{"compound": "Ir6MnMo", "space_group": "No. 123", "method": "r2SCAN", "unscreened free-carrier plasma energy ħω_p [eV]": 5.43, "lowest unscreened intraband plasma energy over electric-field directions [eV]": 4.77, "−ε′/ε″ (633 nm)": 0.06, "percentage of solar radiation absorbed by an opaque slab [%]": 31, "visible light transmittance of a 10 nm film [%]": 7, "energy width ΔE of the hyperbolic window [eV]": 0.00}
{"compound": "Ti3ZrAs2", "space_group": "No. 107", "method": "r2SCAN", "unscreened free-carrier plasma energy ħω_p [eV]": 3.51, "lowest unscreened intraband plasma energy over electric-field directions [eV]": 2.09, "lowest volume plasmon energy E_p [eV]": 18.98, "−ε′/ε″ (633 nm)": 0.11, "percentage of solar radiation absorbed by an opaque slab [%]": 44, "visible light transmittance of a 10 nm film [%]": 28}
{"compound": "InNi5Se", "space_group": "No. 123", "method": "r2SCAN", "unscreened free-carrier plasma energy ħω_p [eV]": 3.01, "lowest unscreened intraband plasma energy over electric-field directions [eV]": 2.93, "lowest volume plasmon energy E_p [eV]": 15.67, "−ε′/ε″ (633 nm)": 0.59, "percentage of solar radiation absorbed by an opaque slab [%]": 37, "visible light transmittance of a 10 nm film [%]": 30}
{"compound": "GaPtHf", "space_group": "No. 190", "method": "r2SCAN", "unscreened free-carrier plasma energy ħω_p [eV]": 1.83, "lowest unscreened intraband plasma energy over electric-field directions [eV]": 1.05, "lowest volume plasmon energy E_p [eV]": 17.39, "percentage of solar radiation absorbed by an opaque slab [%]": 47, "visible light transmittance of a 10 nm film [%]": 17, "energy width ΔE of the hyperbolic window [eV]": 0.00}
{"compound": "Ti4InBi", "space_group": "Cmmm", "method": "r2SCAN", "unscreened free-carrier plasma energy ħω_p [eV]": 2.52, "lowest unscreened intraband plasma energy over electric-field directions [eV]": 2.40, "lowest volume plasmon energy E_p [eV]": 16.56, "percentage of solar radiation absorbed by an opaque slab [%]": 45, "visible light transmittance of a 10 nm film [%]": 23, "energy width ΔE of the hyperbolic window [eV]": 0.00}
{"compound": "Ru3CoY2Si4", "space_group": "No. 115", "method": "r2SCAN", "unscreened free-carrier plasma energy ħω_p [eV]": 4.30, "lowest unscreened intraband plasma energy over electric-field directions [eV]": 3.93, "lowest volume plasmon energy E_p [eV]": 18.39, "percentage of solar radiation absorbed by an opaque slab [%]": 47, "visible light transmittance of a 10 nm film [%]": 29, "energy width ΔE of the hyperbolic window [eV]": 0.00}
{"compound": "BiAu4Sb", "space_group": "No. 38", "method": "r2SCAN", "unscreened free-carrier plasma energy ħω_p [eV]": 5.25, "lowest unscreened intraband plasma energy over electric-field directions [eV]": 4.64, "lowest volume plasmon energy E_p [eV]": 10.76, "−ε′/ε″ (633 nm)": 0.42, "percentage of solar radiation absorbed by an opaque slab [%]": 34, "visible light transmittance of a 10 nm film [%]": 23}
{"compound": "Pd8GeBi2", "space_group": "No. 12", "method": "r2SCAN", "unscreened free-carrier plasma energy ħω_p [eV]": 3.99, "lowest unscreened intraband plasma energy over electric-field directions [eV]": 3.37, "−ε′/ε″ (633 nm)": 0.32, "percentage of solar radiation absorbed by an opaque slab [%]": 37, "visible light transmittance of a 10 nm film [%]": 27, "energy width ΔE of the hyperbolic window [eV]": 0.00}
{"compound": "Ga2MnNb3C2", "space_group": "No. 156", "method": "r2SCAN", "unscreened free-carrier plasma energy ħω_p [eV]": 3.35, "lowest unscreened intraband plasma energy over electric-field directions [eV]": 2.02, "lowest volume plasmon energy E_p [eV]": 19.70, "percentage of solar radiation absorbed by an opaque slab [%]": 46, "visible light transmittance of a 10 nm film [%]": 23, "energy width ΔE of the hyperbolic window [eV]": 0.00}
{"compound": "ScAl2Ge", "space_group": "I4/mmm", "method": "r2SCAN", "unscreened free-carrier plasma energy ħω_p [eV]": 5.70, "lowest unscreened intraband plasma energy over electric-field directions [eV]": 5.48, "lowest volume plasmon energy E_p [eV]": 16.10, "percentage of solar radiation absorbed by an opaque slab [%]": 36, "visible light transmittance of a 10 nm film [%]": 12, "energy width ΔE of the hyperbolic window [eV]": 0.00}
{"compound": "Al3Sr", "space_group": "No. 194", "method": "r2SCAN", "unscreened free-carrier plasma energy ħω_p [eV]": 4.97, "lowest unscreened intraband plasma energy over electric-field directions [eV]": 3.64, "lowest volume plasmon energy E_p [eV]": 12.30, "−ε′/ε″ (633 nm)": 0.18, "percentage of solar radiation absorbed by an opaque slab [%]": 38, "visible light transmittance of a 10 nm film [%]": 25}
{"compound": "AuAgMg4", "space_group": "No. 12", "method": "r2SCAN", "unscreened free-carrier plasma energy ħω_p [eV]": 7.00, "lowest unscreened intraband plasma energy over electric-field directions [eV]": 6.08, "lowest volume plasmon energy E_p [eV]": 9.76, "−ε′/ε″ (633 nm)": 0.94, "percentage of solar radiation absorbed by an opaque slab [%]": 22, "visible light transmittance of a 10 nm film [%]": 18}
{"compound": "Zn3Rh4Si", "space_group": "No. 166", "method": "r2SCAN", "unscreened free-carrier plasma energy ħω_p [eV]": 5.65, "lowest unscreened intraband plasma energy over electric-field directions [eV]": 5.41, "lowest volume plasmon energy E_p [eV]": 19.58, "percentage of solar radiation absorbed by an opaque slab [%]": 42, "visible light transmittance of a 10 nm film [%]": 26, "energy width ΔE of the hyperbolic window [eV]": 0.00}
{"compound": "AuAgPd", "space_group": "No. 5", "method": "r2SCAN", "unscreened free-carrier plasma energy ħω_p [eV]": 6.26, "lowest unscreened intraband plasma energy over electric-field directions [eV]": 6.16, "−ε′/ε″ (633 nm)": 0.43, "percentage of solar radiation absorbed by an opaque slab [%]": 34, "visible light transmittance of a 10 nm film [%]": 29, "average imaginary part of the interband relative permittivity (800–2500 nm)": 19}
{"compound": "RhRuCaSi2", "space_group": "No. 119", "method": "r2SCAN", "unscreened free-carrier plasma energy ħω_p [eV]": 4.04, "lowest unscreened intraband plasma energy over electric-field directions [eV]": 3.71, "lowest volume plasmon energy E_p [eV]": 14.75, "percentage of solar radiation absorbed by an opaque slab [%]": 49, "visible light transmittance of a 10 nm film [%]": 29, "energy width ΔE of the hyperbolic window [eV]": 0.00}
{"compound": "GaAu2Mg", "space_group": "No. 194", "method": "r2SCAN", "unscreened free-carrier plasma energy ħω_p [eV]": 6.54, "lowest unscreened intraband plasma energy over electric-field directions [eV]": 4.35, "lowest volume plasmon energy E_p [eV]": 11.38, "−ε′/ε″ (633 nm)": 0.33, "percentage of solar radiation absorbed by an opaque slab [%]": 33, "visible light transmittance of a 10 nm film [%]": 24}
{"compound": "MnNaRb2Br6", "space_group": "No. 225", "method": "r2SCAN+U+rVV10", "unscreened free-carrier plasma energy ħω_p [eV]": 0.84, "lowest volume plasmon energy E_p [eV]": 1.26, "energy width of the transparent range above the plasmon [eV]": 1.39, "percentage of solar radiation absorbed by an opaque slab [%]": 88, "visible light transmittance of a 10 nm film [%]": 98, "average imaginary part of the interband relative permittivity (800–2500 nm)": 2.8}
{"compound": "Ir4Sc4Y3", "space_group": "No. 71", "method": "r2SCAN", "unscreened free-carrier plasma energy ħω_p [eV]": 2.38, "lowest unscreened intraband plasma energy over electric-field directions [eV]": 1.86, "lowest volume plasmon energy E_p [eV]": 12.08, "percentage of solar radiation absorbed by an opaque slab [%]": 47, "visible light transmittance of a 10 nm film [%]": 31, "energy width ΔE of the hyperbolic window [eV]": 0.00}
{"compound": "Bi2CuBa", "space_group": "No. 63", "method": "r2SCAN+rVV10", "unscreened free-carrier plasma energy ħω_p [eV]": 4.58, "lowest unscreened intraband plasma energy over electric-field directions [eV]": 1.68, "lowest volume plasmon energy E_p [eV]": 10.72, "percentage of solar radiation absorbed by an opaque slab [%]": 47, "visible light transmittance of a 10 nm film [%]": 36, "energy width ΔE of the hyperbolic window [eV]": 0.57}
{"compound": "Pt5Pd5Sr2", "space_group": "No. 47", "method": "r2SCAN", "unscreened free-carrier plasma energy ħω_p [eV]": 4.46, "lowest unscreened intraband plasma energy over electric-field directions [eV]": 3.79, "lowest volume plasmon energy E_p [eV]": 7.20, "−ε′/ε″ (633 nm)": 0.47, "percentage of solar radiation absorbed by an opaque slab [%]": 33, "visible light transmittance of a 10 nm film [%]": 22}
{"compound": "Pt6CuIn", "space_group": "P4/mmm", "method": "r2SCAN", "unscreened free-carrier plasma energy ħω_p [eV]": 5.75, "lowest volume plasmon energy E_p [eV]": 23.81, "−ε′/ε″ (633 nm)": 0.46, "percentage of solar radiation absorbed by an opaque slab [%]": 30, "visible light transmittance of a 10 nm film [%]": 21, "energy width ΔE of the hyperbolic window [eV]": 0.00}
{"compound": "Rh5Ca2SiB2", "space_group": "No. 127", "method": "r2SCAN", "unscreened free-carrier plasma energy ħω_p [eV]": 3.22, "lowest unscreened intraband plasma energy over electric-field directions [eV]": 2.82, "lowest volume plasmon energy E_p [eV]": 14.14, "percentage of solar radiation absorbed by an opaque slab [%]": 50, "visible light transmittance of a 10 nm film [%]": 31, "energy width ΔE of the hyperbolic window [eV]": 0.00}
{"compound": "SrZn2Si2", "space_group": "P4/nmm", "method": "r2SCAN", "unscreened free-carrier plasma energy ħω_p [eV]": 4.92, "lowest unscreened intraband plasma energy over electric-field directions [eV]": 1.78, "lowest volume plasmon energy E_p [eV]": 13.78, "percentage of solar radiation absorbed by an opaque slab [%]": 46, "visible light transmittance of a 10 nm film [%]": 22, "energy width ΔE of the hyperbolic window [eV]": 0.53}
{"compound": "Zn2CuRh5B2", "space_group": "No. 127", "method": "r2SCAN", "unscreened free-carrier plasma energy ħω_p [eV]": 4.64, "lowest unscreened intraband plasma energy over electric-field directions [eV]": 2.64, "lowest volume plasmon energy E_p [eV]": 15.77, "−ε′/ε″ (633 nm)": 0.12, "percentage of solar radiation absorbed by an opaque slab [%]": 39, "visible light transmittance of a 10 nm film [%]": 27}